First-principles data

Calculations on SrCoC (space group P2_1/c) with r2SCAN yield a unit cell volume of 191.9 Å³ and a number of formula units Z of 4. With PBE, we obtain for Pt3Ag5 (space group Pm) a volume of the unit cell (Z = 1) of 135.5 Å³. Calculations on Ba4Nb7O15 (space group P4/mmm) with r2SCAN yield a unit-cell volume of 352.3 Å³, a number of formula units Z of 1 and a volume per atom of 13.55 Å³. Calculations on Li2Mg2Hg3Al2S9 (space group P1) with r2SCAN+rVV10 yield a unit cell volume of 397.4 Å³ and a number of atoms in the cell of 18. With LDA, we obtain for CsCl-type PdIn a unit-cell volume (2 atoms) of 33.23 Å³. Calculations on U2Pd2Sn (space group P4/mbm) with PBEsol yield a volume of the conventional unit cell (10 atoms) of 210.0 Å³ and a volume per atom of 21.00 Å³. With PBEsol, we obtain for Tl2InScF6 (space group Fm-3m) a unit cell volume (Z = 4) of 738.9 Å³. With BEEF-vdW, we obtain for PN2Br5 (space group P1) a unit cell volume (8 atoms) of 290.7 Å³.